At the PBEsol+DMFT level, TiCo2Ge [Fm-3m] (+2% biaxial strain in the (110) plane, other dimensions held) shows a Sommerfeld coefficient γ of 28.332 mJ/(mol K²).

At the r2SCAN meta-GGA level, CeLiS4Zr [Imma] shows an energy above the convex hull of 70 meV atom⁻¹, an E_coh per atom of 5.24 eV atom⁻¹, a density of states at the Fermi level of 0.31 per eV per atom, a band value of the electronic specific heat coefficient of 5.04 mJ/(mol K²) and a density ρ of 3.49 g/cm3.

At the r2SCAN+rVV10 level, 3R-MoSe2 [R3m] shows a phonon contribution to the entropy (T = 50 K) of 6.6 J/(mol K), a phonon contribution to the entropy (T = 100 K) of 24.6 J/(mol K), a phonon contribution to the entropy (T = 200 K) of 60.3 J/(mol K), a phonon contribution to the entropy (T = 298 K) of 86.4 J/(mol K), a phonon contribution to the entropy (T = 600 K) of 136.2 J/(mol K) and a phonon contribution to the entropy (T = 1000 K) of 174.0 J/(mol K). Measurements on MoSe2 (P63/mmc) find a standard entropy of 89.1 J/(mol K) (298.15 K, low-temperature heat capacity).

According to r2SCAN meta-GGA, As2Ni4Sc [P42/mnm] has an energy above the convex hull of 0.0 meV atom⁻¹, an E_coh per atom of 4.66 eV atom⁻¹, a density of states at the Fermi level of 0.63 per eV per atom, a band value of the electronic specific heat coefficient of 10.29 mJ/(mol K²) and a density ρ of 7.75 g/cm3.

According to r2SCAN, harmonic, at constant volume, Ge2O6Sn [C2/c] has a C_V(298 K) from r2SCAN harmonic phonons of 160.2 J/(mol K).

At the r2SCAN meta-GGA level, In2Mg3Sn [P4/mmm] shows an energy above the convex hull of 68 meV atom⁻¹, an E_coh per atom of 2.31 eV atom⁻¹, a density of states at the Fermi level of 0.36 per eV per atom, a band value of the electronic specific heat coefficient of 5.10 mJ/(mol K²), a density ρ of 5.09 g/cm3 and a ΔH_f (incl. SOC) of -0.116 eV atom⁻¹.

At the r2SCAN meta-GGA level, B2 IrY [Pm-3m] shows a C_p(300 K) of 49.2 J/(mol K), a heat capacity per unit mass at 300 K of 0.175 J g⁻¹ K⁻¹ and a molar electronic heat capacity C_e of 0.6 J/(mol K).

At the r2SCAN meta-GGA level, CaInYZn [F-43m] shows an energy above the convex hull of 50 meV atom⁻¹, an E_coh per atom of 2.98 eV atom⁻¹, a density of states at the Fermi level of 0.40 per eV per atom, a band value of the electronic specific heat coefficient of 3.80 mJ/(mol K²) and a density ρ of 5.04 g/cm3.